DFT results

| Compound | Symmetry | Method | Result |
|---|---|---|---|
| Ca3AsP | P21/c | r2SCAN+rVV10 shifted to the HSE06 gap | refractive index at long wavelengths 2.82; electronic permittivity 7.94; refractive index at 589 nm 3.51; birefringence at long wavelengths 0.041; birefringence at 589 nm 0.150; onset of direct absorption at 1 per μm 1.68 eV |
| Rb2WO2F4 | C2/m | r2SCAN shifted to the HSE06 gap | refractive index at long wavelengths 1.68; electronic permittivity 2.83; refractive index at 589 nm 1.71; birefringence at long wavelengths 0.328; birefringence at 589 nm 0.363; Abbe number 34 |
| CsRb2CdH5 | I4/mcm | r2SCAN shifted to the HSE06 gap | refractive index at long wavelengths 1.72; electronic permittivity 2.96; refractive index at 589 nm 1.77; birefringence at long wavelengths 0.025; birefringence at 589 nm 0.028; Abbe number 21 |
| AgZnNi2F8 | C2/m | r2SCAN+U shifted to the HSE06 gap | refractive index at long wavelengths 1.68; electronic permittivity 2.82; refractive index at 589 nm 1.79; birefringence at long wavelengths 0.168; birefringence at 589 nm 0.322; onset of direct absorption at 1 per μm 2.39 eV |